Simulation summary

Q: What does DFT (r2SCAN) give for Y2Ti4Si3N3 (C2/c)?
A: The ΔE_hull is 99 meV/atom, the atomization energy per atom is 5.92 eV/atom, the D(E_F) is 0.45 per eV per atom, the bare electronic specific heat coefficient γ is 12.8 mJ/(mol K²) and the crystal density is 4.95 g cm⁻³.

Task: estimate the DFT (r2SCAN) result for Hf3Ru4Ga (R-3m).
Answer: ΔE_hull 0.0 meV/atom, atomization energy per atom 6.66 eV/atom, D(E_F) 0.43 per eV per atom, bare electronic specific heat coefficient γ 8.16 mJ/(mol K²), crystal density 13.1 g cm⁻³ and spin-orbit-corrected formation energy per atom -0.780 eV/atom

Q: What does DFT (r2SCAN) give for Th3Au3Pb4 (I-43d)?
A: The ΔE_hull is 0.0 meV/atom, the atomization energy per atom is 4.54 eV/atom, the D(E_F) is 0.79 per eV per atom, the bare electronic specific heat coefficient γ is 18.6 mJ/(mol K²), the crystal density is 13.23 g cm⁻³ and the spin-orbit-corrected formation energy per atom is -0.635 eV/atom.

Q: What does DFT (r2SCAN) give for RbOs3O9 (P6/mmm)?
A: The ΔE_hull is 0.0 meV/atom, the atomization energy per atom is 5.17 eV/atom, the D(E_F) is 0.37 per eV per atom, the bare electronic specific heat coefficient γ is 11.2 mJ/(mol K²), the crystal density is 7.75 g cm⁻³ and the spin-orbit-corrected formation energy per atom is -1.281 eV/atom.

Task: estimate the DFT (r2SCAN) result for CrFe4 (Fmmm).
Answer: ΔE_hull 99 meV/atom, atomization energy per atom 4.33 eV/atom, D(E_F) 0.67 per eV per atom, bare electronic specific heat coefficient γ 7.90 mJ/(mol K²) and crystal density 7.92 g cm⁻³

Q: What does DFT (r2SCAN) give for Ag4SnBi (F-43m)?
A: The ΔE_hull is 108 meV/atom, the atomization energy per atom is 2.73 eV/atom, the D(E_F) is 0.32 per eV per atom, the bare electronic specific heat coefficient γ is 4.56 mJ/(mol K²), the crystal density is 9.95 g cm⁻³ and the spin-orbit-corrected formation energy per atom is 0.123 eV/atom.

Q: What does DFT (r2SCAN) give for V4WFe (P4/mmm)?
A: The ΔE_hull is 5 meV/atom, the atomization energy per atom is 5.30 eV/atom, the D(E_F) is 0.69 per eV per atom, the bare electronic specific heat coefficient γ is 9.84 mJ/(mol K²), the crystal density is 9.14 g cm⁻³ and the spin-orbit-corrected formation energy per atom is -0.076 eV/atom.

Task: estimate the DFT (r2SCAN) result for CoIr6B3 (P21/m).
Answer: ΔE_hull 24 meV/atom, atomization energy per atom 6.76 eV/atom, D(E_F) 0.42 per eV per atom, bare electronic specific heat coefficient γ 9.9 mJ/(mol K²), crystal density 17.19 g cm⁻³ and spin-orbit-corrected formation energy per atom -0.142 eV/atom

Q: What does DFT (r2SCAN) give for Zr2RuGe2 (C2/m)?
A: The ΔE_hull is 60 meV/atom, the atomization energy per atom is 5.89 eV/atom, the D(E_F) is 0.36 per eV per atom, the bare electronic specific heat coefficient γ is 4.20 mJ/(mol K²) and the crystal density is 7.98 g cm⁻³.

Q: What does DFT (r2SCAN) give for Sr3Zn4Ge2 (C2/m)?
A: The ΔE_hull is 29 meV/atom, the atomization energy per atom is 2.60 eV/atom, the D(E_F) is 0.43 per eV per atom, the bare electronic specific heat coefficient γ is 9.09 mJ/(mol K²) and the crystal density is 5.03 g cm⁻³.

Q: What does DFT (r2SCAN) give for Mg2CoRuSb2 (Ibam)?
A: The ΔE_hull is 73 meV/atom, the atomization energy per atom is 3.53 eV/atom, the D(E_F) is 0.52 per eV per atom, the bare electronic specific heat coefficient γ is 7.38 mJ/(mol K²), the crystal density is 6.64 g cm⁻³ and the spin-orbit-corrected formation energy per atom is -0.271 eV/atom.

Task: estimate the DFT (r2SCAN) result for PdAg4Zn15 (P4/mmm).
Answer: ΔE_hull 44 meV/atom, atomization energy per atom 1.95 eV/atom, D(E_F) 0.21 per eV per atom, bare electronic specific heat coefficient γ 10.0 mJ/(mol K²) and crystal density 8.66 g cm⁻³